First-principles data

Sr5(BO3)3F (Pnma, No. 62), neutral vacancy on the B sublattice (VB), site 4c at 0.22 0.25 0.61, B-rich
functional: r2SCAN
defect formation enthalpy ΔH_f: 9.09 eV

Sr2TeS (110) surface (P4/mmm, No. 123)
functional: r2SCAN+rVV10
surface ionization potential: 4.88 eV